alpha-Zn2V2O7 (C2/c), neutral Vac_V, V-rich growth conditions by r²SCAN => formation energy of the unrelaxed defect 16.85 eV, ΔM_net 1 μ_B
TiS2 (R-3m), S 2p core electrons, reference: 2H-TaS2, in space group 194 by r²SCAN => VBM-referenced binding energy (BE) 160.72 eV, core-level shift -0.09 eV, core-level shift in the initial-state approximation -0.17 eV, relaxation contribution to the binding energy shift 0.08 eV
Pd5AlTe (P4/mmm) by r²SCAN => rigidity modulus 44.7 GPa, E 121 GPa, transverse contraction ratio 0.36, calculated density 9.75 g/cm3, B 141 GPa, A^U 0.92
Li3VO4·8H2O (P1) by r2SCAN+rVV10 => calculated energy gap 4.51 eV
MgRhBi (F-43m) by r²SCAN => volume-normalised absorption cross-section of a small spherical particle in water over 400–700 nm 28 μm²/μm³, volume-normalised absorption cross-section of a small spherical particle in water over 700–1350 nm 8.5 μm²/μm³
PdBi2 (Fm-3m) by r2SCAN+rVV10 => formation energy from the elements -0.22 eV/atom
Zr6IrCu5 (Cmmm) by r²SCAN => calculated band gap with SOC 0.00 eV
IrTe6Cl3 (R-3c) by r2SCAN+rVV10 => Ir–Te nearest-neighbor distance 2.67 Å, Te–Cl nearest-neighbor distance 2.81 Å